Simulation summary

ordered Cd<sub>0.5</sub>Zn<sub>0.5</sub>Te (space group No. 115) ((001) biaxial strain, ε = -3%) was studied in DFT-PBE (remark: doubtful), where its mean electronic relative permittivity equals 9.328 and its long-wavelength refractive index (mean over directions) equals 3.054.
ordered Cs<sub>0.75</sub>Na<sub>0.25</sub>I (space group No. 221) was studied in DFT-PBEsol, where its mean electronic relative permittivity equals 2.958, its long-wavelength refractive index (mean over directions) equals 1.720 and its birefringence (extraordinary less ordinary index) equals 0.000.
Within DFT-PBEsol, cubic perovskite SrTiO<sub>3</sub> (at 3 GPa) is found to have a mean electronic relative permittivity of 6.331, a long-wavelength refractive index (mean over directions) of 2.516 and a birefringence (extraordinary less ordinary index) of 0.000. When SrTiO3 (cubic, Pm-3m) at ambient pressure is measured, the refractive index is 2.409 (at 589 nm, synthetic). When SrTiO3 (perovskite, Pm-3m) at ambient pressure is measured, the electronic permittivity is 5.2. When SrTiO3 (phase not stated) at ambient pressure is measured, the size of the birefringence is 0.001 (single crystal, 99% 18O-substituted, ferroelectric, approximate low-temperature maximum, zero field, rotating analyzer).
TiGeO<sub>4</sub> (space group No. 113) was studied in DFT-PBEsol, where its mean electronic relative permittivity equals 6.204 and its long-wavelength refractive index (mean over directions) equals 2.491.
HfO<sub>2</sub> (space group No. 137) ([001] axis strained uniaxially by -1%) was studied in DFT-PBEsol, where its mean electronic relative permittivity equals 5.154. In experiments on unstrained HfO2 (phase not stated), the electronic permittivity is 4 (refractive index squared).